Computed values

| formula | symmetry | method | dω/dP of the highest-frequency phonon [cm-1/GPa] | mode gamma of the highest-energy phonon | lowest Grüneisen parameter among modes from 50 cm-1 upward | B [GPa] |
|---|---|---|---|---|---|---|
| Ca3SiO | Pnma | r²SCAN | 8.1 | 1.19 | -0.6 | 64 |
| perovskite RhNdO3 | Pnma | r²SCAN | 6.4 | 2.08 | 0.26 | 199 |
| AgAsF7 | Pnma | r²SCAN | 5.4 | 0.18 | -2.4 | 25 |
| In3VO6 | R-3 | r²SCAN+U | 5.2 | 1.38 | -0.1 | 176 |